{"formula": "EuPaS4", "sg": "I41/amd", "xc": "DFT-r2SCAN", "volume of the unit cell [Å³]": 560.4, "number of atoms in the cell": 24, "volume per atom [Å³]": 23.35}
{"formula": "ZnPb2Se3", "sg": "P-3m1", "xc": "HISS+SOC", "volume of the unit cell [Å³]": 151.5, "number of atoms in the cell": 6}
{"formula": "SnVS₄", "sg": "P2/m, monoclinic", "xc": "DFT (LDA)", "conventional cell volume (6 atoms) [Å³]": 111.9}
{"formula": "gamma2′-CdAu", "xc": "PET-OMAD-S (machine-learned potential)", "cell volume V (Z = 2) [Å³]": 72.63, "volume per atom [Å³]": 18.16}
{"formula": "Y2SeS", "sg": "P4/mmm", "xc": "DFT-PBEsol", "cell volume V (4 atoms) [Å³]": 86.74}
{"formula": "Mg₃P₂", "sg": "Pn-3m, cubic", "xc": "PET-OMat-S (machine-learned potential)", "unit cell volume [Å³]": 218.0, "number of formula units Z": 2}
{"formula": "MnReY", "sg": "Imma, orthorhombic", "xc": "DFT-r2SCAN", "volume of the unit cell [Å³]": 219.5, "number of formula units Z": 4}
{"formula": "Zr₃ScN", "sg": "Pm-3m, cubic", "xc": "DFT-r2SCAN", "cell volume V [Å³]": 95.30, "number of formula units Z": 1}
{"formula": "Ag2RhHfO5", "sg": "P63mc", "xc": "DFT-r2SCAN", "volume of the unit cell [Å³]": 220.3, "number of formula units Z": 2}
{"formula": "Pb₂SSe", "sg": "P4/nmm, tetragonal", "xc": "rev-vdW-DF2", "cell volume V [Å³]": 223.5, "number of formula units Z": 2, "volume per atom [Å³]": 27.93}
{"formula": "B3 AlP", "xc": "PET-OMAD-S (machine-learned potential)", "unit-cell volume (8 atoms) [Å³]": 163.7, "volume per atom [Å³]": 20.46}
{"formula": "InAsSe", "sg": "C2/m, monoclinic", "xc": "r²SCAN+rVV10", "volume of the unit cell (12 atoms) [Å³]": 320.9}